Simulation summary

crystal	symmetry	functional	conventional cell volume [Å³]	number of atoms in the cell	volume per atom [Å³]
H2InI3Br2	P1, No. 1	r2SCAN+D3(BJ)	273.4	8	34.17
CaZr2Ir2	Fmmm	BEEF-vdW	458.1	20	22.91